Computed values

tetragonal Bi₂GeS₂Te₂ (I-4m2, #119)
functional: MACE-MPA-0 (machine-learned potential)
conventional cell volume: 421.9 Å³
number of formula units Z: 2

L10 AgAu
functional: DFT-PBE
conventional cell volume (2 atoms): 35.62 Å³
volume per atom: 17.81 Å³

tetragonal FeRh₂Ti₃ (P4/mmm, #123)
functional: PET-OMat-S (machine-learned potential)
conventional cell volume: 85.78 Å³
number of formula units Z: 1

rhombohedral NiSbSn (R-3m, #166)
functional: MACE-MPA-0 (machine-learned potential)
conventional cell volume (hexagonal axes): 390.2 Å³
number of formula units Z: 6